Sr3BiN in No. 194, at 300 K by r2SCAN+rVV10 → frequency at which the normalised accumulated lattice thermal conductivity reaches 50% 52 1/cm, frequency at which the normalised accumulated lattice thermal conductivity reaches 90% 156 1/cm
Sr2MnAs2 in No. 72, at 300 K by r2SCAN+rVV10 → frequency at which the normalised accumulated lattice thermal conductivity reaches 50% 48 1/cm, frequency at which the normalised accumulated lattice thermal conductivity reaches 90% 118 1/cm
CuC4N2H4Cl2 in No. 12, at 300 K by r2SCAN+rVV10 → frequency at which the normalised accumulated lattice thermal conductivity reaches 50% 60 1/cm, frequency at which the normalised accumulated lattice thermal conductivity reaches 90% 227 1/cm
YZn3N3 in No. 194, at 600 K by r2SCAN → frequency at which the normalised accumulated lattice thermal conductivity reaches 50% 110 1/cm, frequency at which the normalised accumulated lattice thermal conductivity reaches 90% 244 1/cm
AlB2 in No. 191, at 600 K by r2SCAN → frequency at which the normalised accumulated lattice thermal conductivity reaches 50% 388 1/cm, frequency at which the normalised accumulated lattice thermal conductivity reaches 90% 757 1/cm
Ca2MgAsP in No. 36, at 600 K by r2SCAN → frequency at which the normalised accumulated lattice thermal conductivity reaches 50% 58 1/cm, frequency at which the normalised accumulated lattice thermal conductivity reaches 90% 153 1/cm
Yb2Ge2O7 in No. 227, at 300 K by r2SCAN → frequency at which the normalised accumulated lattice thermal conductivity reaches 50% 61 1/cm, frequency at which the normalised accumulated lattice thermal conductivity reaches 90% 222 1/cm
PbZrO3 in No. 14, at 300 K by r2SCAN → frequency at which the normalised accumulated lattice thermal conductivity reaches 50% 39 1/cm, frequency at which the normalised accumulated lattice thermal conductivity reaches 90% 203 1/cm